Task: estimate the r²SCAN result for the barium niobium oxide Ba2Nb2O7 (Cmc21).
Answer: lattice vibrational free energy at 50 K 59 meV atom⁻¹, lattice vibrational free energy at 100 K 57 meV atom⁻¹, lattice vibrational free energy at 200 K 45 meV atom⁻¹, lattice vibrational free energy at 298 K 25 meV atom⁻¹, lattice vibrational free energy at 600 K -75 meV atom⁻¹ and lattice vibrational free energy at 1000 K -262 meV atom⁻¹

Q: What does r²SCAN give for the (10-10) surface plane of ScNiSn intermetallic (P-62m) (terminated by Sc over Ni)?
A: The average surface stress (f_xx + f_yy)/2 (positive in tension) is 1.9 N/m.

Task: estimate the r2SCAN with HSE06 band edges result for a Si-on-Ga substitution in barium magnesium gallium phosphide Ba2MgGa2P4 (C2/m).
Answer: charge-state transition level (+1/0) referenced to the VBM 0.90 eV and charge-state transition level (+1/0) under the CBM 0.01 eV

Task: estimate the r²SCAN result for a Ni-on-Au substitution in AuCu2SbS4 (I-42m) (1/4 substitution).
Answer: lattice parameter a 5.482 Å, c 10.78 Å, average distance from the impurity site to the 4 nearest atoms 2.175 Å and relative change in volume per atom -1.901 %

Task: estimate the r²SCAN result for the barium silver sulfide Ba2Ag8S7 (Pmn21).
Answer: silver 4d occupation number per atom 9.8, Ag 4d-band center vs. VBM (occupied states) -3.72 eV, barium 5p occupation number per atom 6.0, Ba 5p-band center vs. VBM (occupied states) -12.74 eV, sulfur 3p occupation number per atom 5.0 and S 3p-band center vs. VBM (occupied states) -2.92 eV

Q: What does r²SCAN give for Sc4MgAg5 intermetallic (P4/mmm)?
A: The mean atoms-in-molecules (AIM) charge on Sc is 1.55 e, the mean atoms-in-molecules (AIM) charge on Mg is 1.52 e and the mean atoms-in-molecules (AIM) charge on Ag is -1.54 e.

Q: What does r2SCAN+rVV10 give for gadolinium-155 Mössbauer spectra of barium gadolinium silver selenide BaGdAgSe3 (Cmcm)?
A: The Gd IS (vs. SmPd3 source) is 0.56 mm/s, the gadolinium nuclear quadrupole coupling e²Qq is 2.14 mm/s, the gadolinium electric field gradient (V_zz) is 4.86 ×10²¹ V/m² and the EFG asymmetry parameter η at the Gd site is 0.11.

Task: estimate the r2SCAN+rVV10 result for the rubidium potassium protactinium iodide RbK2PaI8 (P2/m).
Answer: absolute value of the nuclear quadrupole coupling constant of potassium 1.93 MHz and highest nuclear quadrupole resonance frequency of potassium 0.972 MHz

Task: estimate the r²SCAN result for KPH2S4 (I222).
Answer: formation energy from the elements -0.50 eV per atom

Task: estimate the r2SCAN+SOC result for holes in Nb2O3 (R-3) (remark: The undoped crystal's own electrons and holes change the coefficient by 10 μV/K or more up to 10¹⁸ per cm³ at 300 K, up to 10²⁰ at 600 K and up to 10²⁰ at 900 K, and the second set's often at heavier doping and lower temperature too. Those values hang on the gap, and on giving electrons and holes the same relaxation time. r2SCAN usually makes a gap too narrow. HSE06 gives these bands a gap of 0.49 eV).
Answer: maximum PF/τ at room temperature 4.1 ×10¹⁰ W/(m K² s), maximum PF/τ at 600 K 9.0 ×10¹⁰ W/(m K² s) and maximum PF/τ at 900 K 10 ×10¹⁰ W/(m K² s)

Task: estimate the HSE06+SOC result for electrons in the conduction band of strontium calcium phosphide Sr2CaP2 (Cmc21).
Answer: highest power factor normalised by the relaxation time at room temperature with a Seebeck coefficient of magnitude no less than 100 microvolts per K 3.3 ×10¹⁰ W/(m K² s) and highest power factor normalised by the relaxation time at 600 K with a Seebeck coefficient of magnitude no less than 100 microvolts per K 11 ×10¹⁰ W/(m K² s)

Task: estimate the r²SCAN result for the (10-12) surface of Ca3Mg2Cu2As4 (P-3m1) (ending in half a plane of Ca over Cu, from the bulk band edges).
Answer: VBM depth below vacuum 2.78 eV

Task: estimate the r2SCAN shifted to the HSE06 gap+SOC result for the rubidium lithium lead chloride RbLiPb2Cl6 (R3).
Answer: refractive index for 589 nm light polarised normal to the c axis 2.02 and refractive index at 589 nm for light polarized along c 2.01

Q: What does HSEsol give for Ti3RuPd4 (P4/mmm)?
A: The calculated E_g is 0.00 eV.

Q: What does r²SCAN give for the lithium aluminum selenide LiAlSe2 (Pna21) (temperature: 600 K)?
A: The cubic anharmonic force as a percentage of the harmonic force at classical thermal displacements is 29, the percentage share of four-phonon interactions in the scattering of heat-conducting phonons is 20 and the percentage of lattice thermal conductivity from wave-like tunnelling is 4.

Task: estimate the PBEsol+DMFT result for 2H-CuAlO2 (+0.8% [11-20] uniaxial strain).
Answer: highest long-lived on-site d-electron moment in the paramagnetic (PM) phase 0.007 μB and instantaneous d-shell moment (maximum over sites) 0.363 μB

Q: What does LDA+SOC give for ScTa2Ga4 (I4/mmm) (+1.5% biaxial strain in the (001) plane)?
A: The density of electronic states g(E) within roughly 0.2 eV on either side of the Fermi level is 0.407 states/eV per atom, the elastic strain energy is 6.997 meV atom⁻¹ and the average in-plane stress (σ_xx + σ_yy)/2 (tensile > 0) is 4.397 GPa.

Task: estimate the r²SCAN result for the lanthanum germanide La5Ge3 (P63/mcm).
Answer: magnetization M 0.33 Bohr magnetons per atom

Q: What does r2SCAN+rVV10 give for HgIBr (Cmc21)?
A: The E above hull is 6 meV atom⁻¹, the cohesive energy E_c is 1.66 eV per atom, the mass density is 6.32 g/cm^3 and the E_form (SOC) is -0.426 eV per atom.

Task: estimate the r2SCAN+rVV10 result for Rb3Y3TiS8 (R-3m).
Answer: Ti–S nearest-neighbor distance 2.50 Å, Y–S nearest-neighbor distance 2.71 Å and Rb–S nearest-neighbor distance 3.27 Å

Task: estimate the r²SCAN result for CaMg2Pt2 intermetallic (P4/mbm).
Answer: orbital-resolved DOS at E_F for Ca 3d (eV⁻¹ per Ca atom) 0.43 and orbital-resolved DOS at E_F for Pt 5d (eV⁻¹ per Pt atom) 0.12

Task: estimate the r²SCAN result for the sodium cadmium zinc oxide Na2CdZn2O4 (C2/m).
Answer: m_e* 0.34 m₀

Task: estimate the r²SCAN result for the barium bismuth osmium oxide Ba2BiOsO6 (R-3).
Answer: valence-band separation E_v1 − E_v2 within the VBM spin channel 0.28 eV

Task: estimate the r²SCAN result for the tantalum chromium boride Ta4Cr5B8 (I4/m) (NM calculation).
Answer: shear modulus 196 GPa and Young's modulus 482 GPa

Q: What does r²SCAN give for PbZnSSe (P3m1)?
A: The mass density is 6.240 g/cm^3, the avg. NN distance r_NN is 2.480 Å, the lattice parameter a is 4.085 Å, the c is 7.065 Å and the mean bond length between the Zn site and its 4 nearest neighbours is 2.460 Å.

Q: What does SevenNet-l3i5 (machine-learned potential) give for MnAl intermetallic (Pm-3m) (-1% (111) biaxial strain)?
A: The minimum optical phonon frequency ω_min at the Γ point (imaginary modes negative) is 303.1 cm⁻¹.

Q: What does r2SCAN+SOC give for CaZn2As2 (P-3m1) (remark: The undoped crystal's own electrons and holes change the coefficient by 10 μV/K or more up to 10¹⁸ per cm³ at 900 K, and the second set's often at heavier doping and lower temperature too. Those values hang on the gap, and on giving electrons and holes the same relaxation time. r2SCAN usually makes a gap too narrow. HSE06 gives these bands a gap of 1.18 eV)?
A: The intrinsic σ/τ along the a axis at 600 K is 0.0031 ×10¹⁸ per Ω m s, the intrinsic σ/τ along the a axis at 900 K is 0.082 ×10¹⁸ per Ω m s, the undoped electrical conductivity over relaxation time along the c axis at 600 K is 0.00076 ×10¹⁸ per Ω m s and the undoped electrical conductivity over relaxation time along the c axis at 900 K is 0.023 ×10¹⁸ per Ω m s.

Task: estimate the r²SCAN result for Bi3Ga5O12 (Ia-3d).
Answer: band gap pressure coefficient 19.0 meV/GPa, calculated dE_g/d ln V -3.12 eV, calculated volume deformation potential of the minimum direct band gap -3.01 eV and modulus of hydrostatic compression 165 GPa

Q: What does r2SCAN+rVV10 give for the chromium oxide CrO3 (C2/c)?
A: The elastic stiffness constant C46 is -3.7 GPa.

Task: estimate the r2SCAN+SOC result for holes in Ba3V2S8 (R-3m).
Answer: maximum PF/τ at room temperature 15 ×10¹⁰ W/(m K² s), maximum PF/τ at 600 K 36 ×10¹⁰ W/(m K² s) and maximum PF/τ at 900 K 49 ×10¹⁰ W/(m K² s)

Task: estimate the r²SCAN result for the yttrium zinc oxide Y2ZnO4 (Fd-3m).
Answer: formation energy from the elements -3.04 eV per atom

Task: estimate the r2SCAN+rVV10 result for the 121Sb Mössbauer spectrum of La4Sb2PSe (P2/m).
Answer: average isomer shift relative to InSb 1.09 mm/s